Within r2SCAN, Co3W (space group #139) is found to have a reflectance at 450 nm of 62 %, a reflectance at 550 nm of 57 %, a reflectance at 633 nm of 58 % and a reflectance at 650 nm of 58 %.
Pt5Cu3 (space group P1) was studied in r2SCAN, where its reflectance at 450 nm equals 64 %, its reflectance at 550 nm equals 69 %, its reflectance at 633 nm equals 72 % and its reflectance at 650 nm equals 72 %.
Within r2SCAN, NbGe2 (space group #70) is found to have a reflectance at 450 nm of 51 %, a reflectance at 550 nm of 55 %, a reflectance at 633 nm of 56 % and a reflectance at 650 nm of 56 %.
Mg2Ni2In (space group Immm) was studied in r2SCAN, where its reflectance at 450 nm equals 48 %, its reflectance at 550 nm equals 54 %, its reflectance at 633 nm equals 57 % and its reflectance at 650 nm equals 57 %.
TaTeSe (space group #11) was studied in r2SCAN+rVV10, where its reflectance at 450 nm equals 26 %, its reflectance at 550 nm equals 30 %, its reflectance at 633 nm equals 37 % and its reflectance at 650 nm equals 39 %.
Zn7Ir5Sr (space group #44) was studied in r2SCAN, where its reflectance at 450 nm equals 53 %, its reflectance at 550 nm equals 57 %, its reflectance at 633 nm equals 57 % and its reflectance at 650 nm equals 56 %.
CuAcLaS4 (space group #11) was studied in r2SCAN, where its reflectance at 450 nm equals 23 %, its reflectance at 550 nm equals 22 %, its reflectance at 633 nm equals 20 % and its reflectance at 650 nm equals 21 %.
Within r2SCAN, Ba2Pd6P3 (space group P-62m) is found to have a reflectance at 450 nm of 49 %, a reflectance at 550 nm of 43 %, a reflectance at 633 nm of 47 % and a reflectance at 650 nm of 49 %.
Within r2SCAN+rVV10, Ba2PdAuSb2 (space group P-6m2) is found to have a reflectance at 450 nm of 34 %, a reflectance at 550 nm of 39 %, a reflectance at 633 nm of 45 % and a reflectance at 650 nm of 43 %.
Within r2SCAN, Ag3LaSr2 (space group #65) is found to have a reflectance at 450 nm of 45 %, a reflectance at 550 nm of 40 %, a reflectance at 633 nm of 49 % and a reflectance at 650 nm of 49 %.
Within r2SCAN, InPt2Ca2 (space group #71) is found to have a reflectance at 450 nm of 36 %, a reflectance at 550 nm of 52 %, a reflectance at 633 nm of 52 % and a reflectance at 650 nm of 53 %.
Within r2SCAN+rVV10, LaIn4SnS8 (space group R3m) is found to have a reflectance at 450 nm of 25 %, a reflectance at 550 nm of 24 %, a reflectance at 633 nm of 26 % and a reflectance at 650 nm of 26 %.
Within r2SCAN, AgPdSe2 (space group R-3m) is found to have a reflectance at 450 nm of 65 %, a reflectance at 550 nm of 75 %, a reflectance at 633 nm of 74 % and a reflectance at 650 nm of 74 %.
Within r2SCAN, AlGaZn2Ca (space group #119) is found to have a reflectance at 450 nm of 53 %, a reflectance at 550 nm of 62 %, a reflectance at 633 nm of 54 % and a reflectance at 650 nm of 53 %.
InBa (space group #63) was studied in r2SCAN, where its reflectance at 450 nm equals 57 %, its reflectance at 550 nm equals 53 %, its reflectance at 633 nm equals 50 % and its reflectance at 650 nm equals 50 %.
Within r2SCAN, In2Pt9Ta (space group #123) is found to have a reflectance at 450 nm of 61 %, a reflectance at 550 nm of 65 %, a reflectance at 633 nm of 61 % and a reflectance at 650 nm of 60 %.
Within r2SCAN, Zn2NiSr (space group #166) is found to have a reflectance at 450 nm of 58 %, a reflectance at 550 nm of 59 %, a reflectance at 633 nm of 57 % and a reflectance at 650 nm of 58 %.
Within r2SCAN, Au5Ag7 (space group #12) is found to have a reflectance at 450 nm of 52 %, a reflectance at 550 nm of 88 %, a reflectance at 633 nm of 93 % and a reflectance at 650 nm of 93 %.
La2Ni3GaSn4 (space group P-4m2) was studied in r2SCAN, where its reflectance at 450 nm equals 46 %, its reflectance at 550 nm equals 48 %, its reflectance at 633 nm equals 49 % and its reflectance at 650 nm equals 49 %.
Within r2SCAN, Zr3YN4 (space group #65) is found to have a reflectance at 450 nm of 16 %, a reflectance at 550 nm of 89 %, a reflectance at 633 nm of 93 % and a reflectance at 650 nm of 93 %.
Within r2SCAN, TiVMoIr (space group F-43m) is found to have a reflectance at 450 nm of 64 %, a reflectance at 550 nm of 60 %, a reflectance at 633 nm of 63 % and a reflectance at 650 nm of 65 %.
Within r2SCAN, Zn2Rh3Np (space group #164) is found to have a reflectance at 450 nm of 53 %, a reflectance at 550 nm of 55 %, a reflectance at 633 nm of 54 % and a reflectance at 650 nm of 54 %.
Within r2SCAN, Sc3Ru2RhAl3 (space group P-62m) is found to have a reflectance at 450 nm of 60 %, a reflectance at 550 nm of 63 %, a reflectance at 633 nm of 62 % and a reflectance at 650 nm of 61 %.
Within r2SCAN, ZnTi2ZrC (space group #123) is found to have a reflectance at 450 nm of 50 %, a reflectance at 550 nm of 53 %, a reflectance at 633 nm of 49 % and a reflectance at 650 nm of 49 %.